Task: estimate the AMSET in r2SCAN with spin-orbit coupling result for TaLiN2 in No. 166 (temperature: 300, carriers: holes, doping: 19).
Answer: Seebeck coefficient with 10¹⁹ holes per cm³ at 300 K by AMSET 406 μV/K